We ran r²SCAN on MgSe2O5 (Pbcn) and found that its isochoric heat capacity (50 K) is 25.6 J/(mol K), its isochoric heat capacity (100 K) is 66.4 J/(mol K), its isochoric heat capacity (200 K) is 120.8 J/(mol K), its isochoric heat capacity (298 K) is 150.4 J/(mol K), its isochoric heat capacity (600 K) is 183.2 J/(mol K) and its isochoric heat capacity (1000 K) is 192.8 J/(mol K).
We ran r2SCAN+rVV10 on CH4CsN3 (Pnma) and found that its isochoric heat capacity (50 K) is 36.0 J/(mol K), its isochoric heat capacity (100 K) is 58.5 J/(mol K), its isochoric heat capacity (200 K) is 80.1 J/(mol K), its isochoric heat capacity (298 K) is 101.7 J/(mol K), its isochoric heat capacity (600 K) is 147.6 J/(mol K) and its isochoric heat capacity (1000 K) is 177.3 J/(mol K).
When red HgI2 is calculated with r2SCAN+rVV10, the isochoric heat capacity (50 K) is 52.2 J/(mol K), the isochoric heat capacity (100 K) is 66.9 J/(mol K), the isochoric heat capacity (200 K) is 72.6 J/(mol K), the isochoric heat capacity (298 K) is 73.8 J/(mol K), the isochoric heat capacity (600 K) is 74.7 J/(mol K) and the isochoric heat capacity (1000 K) is 74.7 J/(mol K). Experiment gives it a heat capacity of 77.75 J/(mol K) (298 K).
When PrRbS2 (R-3m) is calculated with r2SCAN+rVV10, the isochoric heat capacity (50 K) is 35.2 J/(mol K), the isochoric heat capacity (100 K) is 67.2 J/(mol K), the isochoric heat capacity (200 K) is 89.2 J/(mol K), the isochoric heat capacity (298 K) is 94.8 J/(mol K), the isochoric heat capacity (600 K) is 98.4 J/(mol K) and the isochoric heat capacity (1000 K) is 99.2 J/(mol K).
When Ag3PO4 (R3c) is calculated with r²SCAN, the isochoric heat capacity (50 K) is 63.2 J/(mol K), the isochoric heat capacity (100 K) is 96.8 J/(mol K), the isochoric heat capacity (200 K) is 132.8 J/(mol K), the isochoric heat capacity (298 K) is 153.6 J/(mol K), the isochoric heat capacity (600 K) is 182.4 J/(mol K) and the isochoric heat capacity (1000 K) is 192.8 J/(mol K). Measurements on Ag3PO4 (P-43n) find a heat capacity of 37.5 cal/(mol K) (293 to 325 K).
We ran r²SCAN on InAl3(BO3)4 (R32) and found that its isochoric heat capacity (50 K) is 18 J/(mol K), its isochoric heat capacity (100 K) is 76 J/(mol K), its isochoric heat capacity (200 K) is 204 J/(mol K), its isochoric heat capacity (298 K) is 288 J/(mol K), its isochoric heat capacity (600 K) is 412 J/(mol K) and its isochoric heat capacity (1000 K) is 462 J/(mol K).
We ran r²SCAN on BiCu6O8 (Fm-3m) and found that its isochoric heat capacity (50 K) is 46 J/(mol K), its isochoric heat capacity (100 K) is 123 J/(mol K), its isochoric heat capacity (200 K) is 240 J/(mol K), its isochoric heat capacity (298 K) is 298 J/(mol K), its isochoric heat capacity (600 K) is 352 J/(mol K) and its isochoric heat capacity (1000 K) is 366 J/(mol K).
When Ag2PdF4 (I4/mmm) is calculated with r²SCAN, the isochoric heat capacity (50 K) is 63.7 J/(mol K), the isochoric heat capacity (100 K) is 105.0 J/(mol K), the isochoric heat capacity (200 K) is 142.1 J/(mol K), the isochoric heat capacity (298 K) is 156.8 J/(mol K), the isochoric heat capacity (600 K) is 169.4 J/(mol K) and the isochoric heat capacity (1000 K) is 172.9 J/(mol K).